Sr3Co2O5Br2 (space group C2) | HSE06+D3 | volume of the conventional unit cell: 880.3 Å³ | number of atoms in the cell: 48
Cd5S4Te (space group I-4m2) | GGA-PBEsol | volume of the conventional unit cell: 530.1 Å³ | number of formula units Z: 2 | volume per atom: 26.51 Å³
GeSi5 (space group Imm2) | LDA | volume of the conventional unit cell: 238.7 Å³ | number of formula units Z: 2
VPt (space group P4/mmm) | r²SCAN | volume of the conventional unit cell (Z = 1): 28.07 Å³
Ta5Fe (space group P4/mmm) | PET-OMat-S (machine-learned potential) | volume of the conventional unit cell (Z = 1): 102.0 Å³ | volume per atom: 16.99 Å³
SrB6 (strontium boride) (space group Pm-3m) | GGA-PBEsol | volume of the conventional unit cell: 72.65 Å³ | number of formula units Z: 1
CaSe (calcium monoselenide) (space group P63/mmc) | r²SCAN | volume of the conventional unit cell (8 atoms): 210.5 Å³
Sn2W2Se5Te3 (space group P3m1) | rev-vdW-DF2 | volume of the conventional unit cell: 301.0 Å³ | number of formula units Z: 1 | volume per atom: 25.08 Å³
HfO2 (hafnium dioxide) (space group P42/nmc) | GGA-PBE | volume of the conventional unit cell: 66.79 Å³ | number of formula units Z: 2
V7Ge (space group Pm-3) | r2SCAN+rVV10 | volume of the conventional unit cell: 105.8 Å³ | number of atoms in the cell: 8
Ti2PtIrCu2Al2 (space group P-4m2) | SevenNet-0 (machine-learned potential) (remark: doubtful: it relaxed to a cell whose proportions differ from the given one's by over 8%) | volume of the conventional unit cell (8 atoms): 113.9 Å³
RuCo4NiGa2 (space group R-3m) | GGA-PBEsol | volume of the conventional unit cell (hexagonal axes): 277.2 Å³ | number of formula units Z: 3 | volume per atom: 11.55 Å³
ZrTaNbMoS8 (space group Pmm2) | rVV10 | volume of the conventional unit cell: 245.1 Å³ | number of formula units Z: 1
Mg4HgTe5 (space group R-3m) | MS-PBEl | volume of the conventional unit cell (hexagonal axes): 810.1 Å³ | number of formula units Z: 3
Ca2HgGe (space group Fm-3m) | r²SCAN | volume of the conventional unit cell (Z = 4): 403.3 Å³ | volume per atom: 25.20 Å³
ScYAlN3 (space group P3m1) | PET-MAD-S 1.6 (machine-learned potential) | volume of the conventional unit cell: 68.20 Å³ | number of atoms in the cell: 6